r2SCAN predicts that trigonal FeNi2 (P-3m1) has a unit cell volume of 32.85 Å³ and a number of atoms in the cell of 3.
OFR2 predicts that GaSb has a cell volume V (Z = 4) of 225.5 Å³.
EAM (force field) predicts that rhombohedral Ta2CoAl3 (R-3m) (remark: doubtful: it relaxed to a cell whose proportions differ from the given one's by over 8%) has a unit cell volume (hexagonal axes) of 287.6 Å³ and a number of atoms in the cell of 18.
MS2 predicts that cubic SrRuO3 has a unit cell volume (5 atoms) of 61.15 Å³.
r2SCAN gives Rh6AuGa5 (Cmmm) a unit cell volume of 334.3 Å³ and a number of formula units Z of 2.
LDA predicts that alpha-Ta has a cell volume (2 atoms) of 34.23 Å³ and a volume per atom of 17.11 Å³.
rev-vdW-DF2 predicts that monoclinic TiSnS4 (C2/m) has a unit-cell volume (Z = 2) of 253.0 Å³.
rVV10 gives ottemannite Sn2S3 a unit cell volume of 489.8 Å³ and a number of formula units Z of 4.
PBE gives rhombohedral In4AlPAs4 (R3m) a cell volume (hexagonal axes) of 830.9 Å³ and a number of formula units Z of 3.
revTPSS predicts that monoclinic V2WTiO8 (Pm) has a unit cell volume (Z = 1) of 127.1 Å³ and a volume per atom of 10.59 Å³.
r2SCAN gives tetragonal Cu2AuIn (P4/mmm) a volume of the unit cell of 61.29 Å³, a number of formula units Z of 1 and a volume per atom of 15.32 Å³.
r2SCAN predicts that hexagonal Zr5Si3N (P63/mcm) has a volume of the unit cell (Z = 2) of 304.9 Å³.
r2SCAN predicts that tetragonal WReAl (P4/mmm) has a cell volume (Z = 4) of 177.8 Å³.
PBEsol gives trigonal GaB2As3 (P3m1) a unit cell volume of 98.07 Å³ and a number of formula units Z of 1.
OFR2 predicts that LaYGaZn (F-43m) has a unit cell volume (16 atoms) of 382.7 Å³.
HISS predicts that tetragonal Ta3In (P4/mmm) has a unit cell volume (Z = 1) of 74.15 Å³.
LDA gives trigonal Pb5Ge2Si5 (P3m1) a unit cell volume (12 atoms) of 312.8 Å³ and a volume per atom of 26.06 Å³.
BLYP predicts that foordite SnNb2O6 has a unit cell volume of 504.0 Å³ and a number of formula units Z of 4.
r2SCAN gives orthorhombic AuInSe2 (Fmm2) a cell volume (32 atoms) of 925.7 Å³.
SCAN predicts that cubic ordered Sn0.375Ge0.625 (P-43m) has a volume of the unit cell of 216.5 Å³ and a number of atoms in the cell of 8.
r²SCAN+U predicts that rhombohedral Cr2O3 (R-3) has a unit cell volume (hexagonal axes) of 604.8 Å³, a number of formula units Z of 12 and a volume per atom of 10.08 Å³.
PET-OMat-S (machine-learned potential) gives orthorhombic FeSe2 a cell volume V (Z = 2) of 99.55 Å³.
r2SCAN gives 2H-CuAlO2 (P63/mmc) a cell volume V of 79.20 Å³ and a number of atoms in the cell of 8.
r²SCAN+rVV10 predicts that triclinic Sn7Te3S10Cl8 (P1) has a volume of the unit cell of 1599 Å³ and a number of atoms in the cell of 56.